{"formula": "orthorhombic Ba4GeO8Si", "sg": "Pmn21", "xc": "DFT-PBEsol", "unit cell volume [Å³]": 450.6, "number of formula units Z": 2, "volume per atom [Å³]": 16.09}
{"formula": "rhombohedral IO6Sr2Tl", "sg": "R3", "xc": "r²SCAN+D3(BJ)", "cell volume (hexagonal axes) [Å³]": 503.0, "number of formula units Z": 3}
{"formula": "hexagonal N4Si2Ti", "sg": "P63/mmc", "xc": "DFT-HSE06", "unit-cell volume (Z = 2) [Å³]": 152.9}
{"formula": "rhombohedral CGaZr2", "sg": "R3m", "xc": "DFT-HSE06", "unit cell volume (hexagonal axes) [Å³]": 203.3, "number of atoms in the cell": 12}
{"formula": "Ce8Pt2ZrO20", "sg": "P1", "xc": "r²SCAN+U", "cell volume V [Å³]": 410.4, "number of atoms in the cell": 31}
{"formula": "orthorhombic MgO3Zn2", "sg": "Pmn21", "xc": "DFT-r2SCAN", "conventional cell volume [Å³]": 141.7, "number of atoms in the cell": 12}
{"formula": "cubic Bi2O3", "sg": "Fd-3m", "xc": "SevenNet-l3i5+D3(BJ) (machine-learned potential)", "unit cell volume (Z = 16) [Å³]": 1395}
{"formula": "KLiZrF6", "sg": "P312", "xc": "DFT (LDA)", "cell volume (Z = 1) [Å³]": 133.3, "volume per atom [Å³]": 14.81}